Simulation summary

MnTa₂O₆ (C2/m, no. 12) was studied in r2SCAN, where its formation energy from the elements equals -2.84 eV/atom.
Within HSE06, ilmenite NaNbO₃ is found to have a computed Eg of 5.66 eV. When NaNbO3 (perovskite, Pbcm) is measured, the band gap is 3.3 eV.
Within r2SCAN, Ag4Au3Ga2 (C2/m) is found to have a plasma frequency of 6.65 eV, an rms electron group velocity at EF of 10.7 ×10⁵ m/s, a ρλ of 12.5 ×10⁻¹⁶ Ω m², a smallest intraband plasma frequency of 6.21 eV, a Drude plasma energy (maximum over directions) of 6.94 eV and a resistivity–mean free path product along the best axis of 11.2 ×10⁻¹⁶ Ω m².
Within DD-r2SCANH with spin-orbit coupling, ZnAlAsSe (Pmn2₁, no. 31) is found to have a DD-r²SCANH direct–fundamental gap difference Eg,dir − Eg of 0.00 eV.
YRhIr (Imma) was studied in r2SCAN, where its ε1 at 633 nm equals -13 and its dielectric loss factor ε″ at 633 nm wavelength equals 34.
Zr₃Ru₂Ag (P4/mmm, no. 123) was studied in r2SCAN, where its ρλ figure of merit along the worst transport axis equals 33.0 ×10⁻¹⁶ Ω m².
Sr₂CrNbO₆ (Fm-3m, no. 225) was studied in r2SCAN+U shifted to the HSE06 gap, where its direct absorption edge (α = 10 μm⁻¹) equals 4.44 eV, its α_dir(589 nm) equals 0.00 per μm and its photovoltaic efficiency limit of a 0.5 μm film from direct optical transitions equals 0.0 %.
Within r2SCAN, the (110) facet of ScZr₄In₅ (P4/mmm, no. 123) (slab thickness = 8.8 Å) is found to have a computed Eg of 0.00 eV.
NaCu₃Se₂ (P-3m1, no. 164) was studied in PBEsol, where its electron effective mass m* equals 0.26 m_e.
Sr2Mg3In (R-3m) was studied in r2SCAN, where its ρλ figure of merit along the worst transport axis equals 17.4 ×10⁻¹⁶ Ω m².
Within r2SCAN+U, Rb(UO₂)₂(C₂O₄)₂(OH)·2H₂O (P2₁/m, no. 11) is found to have an E_above_hull of 67 meV per atom and a crystal density of 3.85 g/cc.
A complex of Mg substituting for Ti and Y substituting for Ti (MgTi–YTi) in anatase (TiO₂) was studied in HSE06 (remark: the host may rearrange around Mg_Ti–Y_Ti(+1); a lower state of Mg_Ti–Y_Ti(+1) may be missing; shallow levels aren't counted), where its upper limit of the stable charge-state range equals 1 e.
Within r2SCAN, full-Heusler Fe₂VGe is found to have a plasma frequency of 3.66 eV, an rms electron group velocity at EF of 4.29 ×10⁵ m/s and a ρλ of 16.8 ×10⁻¹⁶ Ω m².
A random mixed crystal of ZnGe₀.₇₅Ti₀.₂₅O₃ (R-3, no. 148) was studied in r2SCAN, where its mean atomic volume equals 10.0 Å³/atom.
Within r2SCAN, Ba₂PdAu₃In₄ (P-4m2, no. 115) is found to have an interband contribution to ε2 at 3 eV of 5.8 and an interband contribution to ε2 at 5 eV of 5.6.
LuCuO2 (P63/mmc) was studied in PBEsol, where its lowest zone-centre optic mode frequency (negative when imaginary) equals 26.68 cm⁻¹, its mean electronic dielectric constant ε∞ equals 5.201, its mean linear expansion coefficient α at room temperature equals 0.438 10⁻⁶/K, its basal-plane linear expansion coefficient α⊥ at room temperature equals 1.859 10⁻⁶/K, its linear thermal expansivity along c at room temperature equals -2.404 10⁻⁶/K and its macroscopic Grüneisen parameter at room temperature equals 0.072.